Mg30ZnNiO32 [#123] was studied in r²SCAN+U, where its mh (∥ ab) equals 2.5 m₀ and its c-axis hole mass mh,c equals 47 m₀.
LiCaOCl [P63mc] was studied in DFT (r2SCAN), where its mh (∥ ab) equals 5.9 m₀ and its c-axis hole mass mh,c equals 46 m₀.
Within r²SCAN+U, BiMo2F11 [#72] is found to have a b-axis hole effective mass of 3.8 m₀ and a c-axis hole mass mh,c of 7.2 m₀.
K4V2O7 [#12] was studied in DFT (r2SCAN), where its effective hole mass mh along the reciprocal axis a* equals 4.6 m₀, its b-axis hole effective mass equals 5.1 m₀ and its c-axis hole mass mh,c equals 9.9 m₀.
CsCdP3O9 [#62] was studied in DFT (r2SCAN), where its b-axis hole effective mass equals 1.2 m₀ and its effective mass of holes in the a direction equals 3.7 m₀.
Pd(NH3)4Cl2·4NH3 [P21/c] was studied in r²SCAN+rVV10, where its effective hole mass along a direction tilted 6° from the normal to the b–c plane equals 47 m₀.
Within DFT (r2SCAN), NdTm3S6 [#11] is found to have a hole effective mass at 3° from [10−1] of 0.34 m₀, a b-axis hole effective mass of 1.4 m₀ and a hole effective mass at 5° from [101] of 2.0 m₀.
Lu11Y5O24 [#1] was studied in DFT (r2SCAN), where its hole effective mass at 8° from [011] equals 3.7 m₀, its hole effective mass at 11° from [01−1] equals 5.3 m₀ and its effective hole mass along a direction tilted 7° from the normal to the b–c plane equals 6.1 m₀.